First-principles data

r2SCAN+rVV10 gives Ca8Bi5P (space group I-4) a DOS at EF with SOC of 0.35 per eV per atom.
r2SCAN+rVV10 predicts that Ge1 Nb1 Te6 (space group C2/m) has a DOS at EF with SOC of 0.42 per eV per atom.
r²SCAN predicts that FePdPtZn (space group I-4m2) has a DOS at EF with SOC of 0.31 per eV per atom.
r²SCAN predicts that TaVCr (space group Imma) has a DOS at EF with SOC of 0.45 per eV per atom and an atomisation energy per atom including spin-orbit effects of 5.32 eV per atom.